| compound | symmetry | theory | electron effective mass m_e* at 6° from the (001) normal [mₑ] | electron effective mass along [010] [mₑ] | electron m* at 6° relative to the a axis [mₑ] |
|---|---|---|---|---|---|
| Br6CsI2Pd | C2 | r2SCAN+rVV10 | 1.1 | 1.3 | 9.3 |